Simulation summary

LaSbO₄ [Cmc2₁, orthorhombic] | SevenNet-l3i5 (machine-learned potential) | unit cell volume: 337.1 Å³ | number of formula units Z: 4
Tb₄Co₇Ge₆ [Im3̄m, cubic] | GGA-PBE | conventional cell volume (34 atoms): 540.6 Å³
NaLi₂CuS₂ [P6̄m2, hexagonal] | SevenNet-0 (machine-learned potential) | volume of the conventional unit cell: 98.39 Å³ | number of atoms in the cell: 6
NbNi₂Al [P4/mmm, tetragonal] | MACE-MPA-0 (machine-learned potential) | volume of the conventional unit cell: 52.54 Å³ | number of formula units Z: 1 | volume per atom: 13.14 Å³
Cs₂Cu₃ZnF₁₂ [R3̄m, rhombohedral] | r2SCAN meta-GGA | cell volume (hexagonal axes): 802.4 Å³ | number of atoms in the cell: 54
langasite-type Ba₃Ga₃Si₂NbO₁₄ | DFT-LDA | conventional cell volume: 318.2 Å³ | number of formula units Z: 1
In₂PAs [R3m, rhombohedral] | GGA-PBEsol | unit-cell volume (hexagonal axes): 642.4 Å³ | number of atoms in the cell: 24
Cr₅Fe [Cmmm, orthorhombic] | r2SCAN meta-GGA (remark: doubtful: two programs disagree under PBEsol) | unit cell volume: 150.1 Å³ | number of atoms in the cell: 12 | volume per atom: 12.50 Å³
LiAlPb₂O₆ [R3, rhombohedral] | r2SCAN meta-GGA | unit-cell volume (hexagonal axes): 343.2 Å³ | number of atoms in the cell: 30 | volume per atom: 11.44 Å³
Ta₁₁VN₁₂ [R32, rhombohedral] | DFT-LDA | volume of the unit cell (hexagonal axes, Z = 3): 739.4 Å³
L10 NiFe [P4/mmm] | EAM (force field) (remark: not the ground state) | unit cell volume: 22.67 Å³ | number of atoms in the cell: 2
ZrInSn [Cmcm] | r2SCAN meta-GGA | cell volume V: 272.5 Å³ | number of atoms in the cell: 12
YRuPdSi2 [I-4m2] | r2SCAN meta-GGA | unit cell volume: 165.3 Å³ | number of atoms in the cell: 10
AgLaTe₂ [R3̄m, rhombohedral] | SCAN+rVV10 | volume of the unit cell (hexagonal axes): 371.6 Å³ | number of formula units Z: 3
Rb₂SiF₆ [Fm3̄m, cubic] | r2SCAN+rVV10 | unit cell volume (Z = 4): 571.3 Å³ | volume per atom: 15.87 Å³
Zn2SnSiN4 [Pmn21] | HSE06 hybrid DFT | conventional cell volume: 187.7 Å³ | number of formula units Z: 2